[r2SCAN] Ni9Pd2Pt (No. 123): log moment slope with log volume = 0.61, hydrostatic bulk modulus = 211 GPa
[r2SCAN] CeFe2Si2 (No. 139): log moment slope with log volume = 0.69, hydrostatic bulk modulus = 114 GPa
[r2SCAN] CoNi (No. 62): log moment slope with log volume = 0.45, hydrostatic bulk modulus = 224 GPa
[r2SCAN] Ag6CuF12 (No. 148): log moment slope with log volume = 0.00, hydrostatic bulk modulus = 66.9 GPa
[r2SCAN+rVV10] La6RhSb2 (No. 189): log moment slope with log volume = 3.84, hydrostatic bulk modulus = 48.8 GPa
[r2SCAN] Ho7Au2Te2 (No. 12) (remark: 4f moments left out): log moment slope with log volume = -0.45, hydrostatic bulk modulus = 64.8 GPa
[r2SCAN] La11Cu4Si6 (C2/m): log moment slope with log volume = 1.72, hydrostatic bulk modulus = 56.9 GPa